## TbFe6Ge6 (Cmcm)
r2SCAN results
energy above hull: 2 meV/atom
states at Fermi level: 0.35 per eV per atom
unenhanced Sommerfeld coefficient: 10.8 mJ/(mol K²)
density: 8.32 g/cm³
net moment without 4f moments: 0.00 μB per formula unit

## monoclinic Ni₃Ti₄Zn₂ (C2/m)
r2SCAN results
energy above hull: 87 meV/atom
cohesive energy: 4.24 eV/atom
states at Fermi level: 0.78 per eV per atom
unenhanced Sommerfeld coefficient: 16.56 mJ/(mol K²)
density: 6.72 g/cm³

## Ti4Ga2CN (P-3m1)
r2SCAN results
energy above hull: 1 meV/atom
cohesive energy: 5.69 eV/atom
states at Fermi level: 0.44 per eV per atom
unenhanced Sommerfeld coefficient: 8.40 mJ/(mol K²)
density: 5.59 g/cm³

## monoclinic MgO₄Ru (P2₁/c)
r2SCAN results
energy above hull: 67 meV/atom
cohesive energy: 4.81 eV/atom
states at Fermi level: 0.12 per eV per atom
unenhanced Sommerfeld coefficient: 1.74 mJ/(mol K²)
density: 4.90 g/cm³

## HfCuAu (I4mm)
r2SCAN results
energy above hull: 64 meV/atom
cohesive energy: 4.93 eV/atom
states at Fermi level: 0.32 per eV per atom
unenhanced Sommerfeld coefficient: 2.25 mJ/(mol K²)
density: 14.57 g/cm³
formation energy with spin-orbit coupling: -0.391 eV/atom

## tetragonal Ba₂Ge₄Pt₃Rh (P4̄m2)
r2SCAN results
energy above hull: 59 meV/atom
cohesive energy: 4.99 eV/atom
states at Fermi level: 0.57 per eV per atom
unenhanced Sommerfeld coefficient: 13.4 mJ/(mol K²)
density: 10.05 g/cm³
formation energy with spin-orbit coupling: -0.771 eV/atom

## monoclinic GePd₅ (C2/m)
r2SCAN results
energy above hull: 38 meV/atom
cohesive energy: 4.34 eV/atom
states at Fermi level: 0.54 per eV per atom
unenhanced Sommerfeld coefficient: 7.68 mJ/(mol K²)
density: 11.21 g/cm³

## tetragonal MgNi₅Sc₄ (P4/mmm)
r2SCAN results
energy above hull: 31 meV/atom
cohesive energy: 4.51 eV/atom
states at Fermi level: 0.57 per eV per atom
unenhanced Sommerfeld coefficient: 13.3 mJ/(mol K²)
density: 5.42 g/cm³

## monoclinic LaCm₂N₃ (C2/m)
r2SCAN results
energy above hull: 22 meV/atom
cohesive energy: 5.85 eV/atom
states at Fermi level: 0.07 per eV per atom
unenhanced Sommerfeld coefficient: 0.19 ×10⁻⁴ k_B/K per atom
density: 11.1 g/cm³
net moment: 14 μB per formula unit

## monoclinic ordered Ba₁.₅Sr₂.₅Cu₃CoO₁₂ (Cm)
r2SCAN results
energy above hull: 142 meV/atom
cohesive energy: 4.52 eV/atom
states at Fermi level: 0.36 per eV per atom
unenhanced Sommerfeld coefficient: 17.2 mJ/(mol K²)
density: 6.12 g/cm³

## Ti2Pd2Zn (P4/mbm)
r2SCAN results
energy above hull: 112 meV/atom
cohesive energy: 4.24 eV/atom
states at Fermi level: 0.52 per eV per atom
unenhanced Sommerfeld coefficient: 6.20 mJ/(mol K²)
density: 7.78 g/cm³

## tetragonal B₂Co₅Hf₂Zn (P4/mbm)
r2SCAN results
energy above hull: 0.0 meV/atom
cohesive energy: 5.47 eV/atom
states at Fermi level: 0.22 per eV per atom
unenhanced Sommerfeld coefficient: 5.2 mJ/(mol K²)
density: 10.89 g/cm³
formation energy with spin-orbit coupling: -0.449 eV/atom